First-principles data

Compound, Space group, Method, Remark, Result
TiSiC2, P3m1, SevenNet-l3i5 (machine-learned potential), -, conventional cell volume (4 atoms) 47.72 Å³
Ti2AlN, P63/mmc, HSE12s, -, conventional cell volume (Z = 2) 102.5 Å³; volume per atom 12.81 Å³
Si2CSn, Pmn21, PBE, -, cell volume 145.5 Å³; number of atoms in the cell 8
CaTiF5, C2/c, r2SCAN+rVV10, -, unit cell volume (28 atoms) 412.5 Å³
ordered Sc0.5In0.5ZrN2, Cmmm, MACE-MPA-0 (machine-learned potential), -, unit cell volume 195.1 Å³; number of atoms in the cell 16
BaCu, P63/mmc, optB88-vdW, -, volume of the unit cell (Z = 4) 272.6 Å³
Mn7FePd6Ni2, C2, PBEsol, not the ground state, volume of the conventional unit cell (32 atoms) 436.3 Å³
ZrBeSi, P-6m2, PBE, -, unit cell volume (3 atoms) 43.80 Å³; volume per atom 14.60 Å³